First-principles data

CF on PtS2
functional: HSE06 with r2SCAN's spin-orbit shift
calculated E_g(PtS2): 2.62 eV
calculated E_g(CF): 4.91 eV

bilayer with WSeTe on top of WSSe
functional: HSE06 with r2SCAN's spin-orbit shift
calculated E_g(WSSe): 1.90 eV
calculated E_g(WSeTe): 1.49 eV